Simulation summary

SrLa2Te3 [Immm]
functional: r2SCAN+rVV10
bulk elastic modulus: 52 GPa

Hf5TiC5 [C2/m]
functional: r2SCAN meta-GGA
bulk elastic modulus: 217 GPa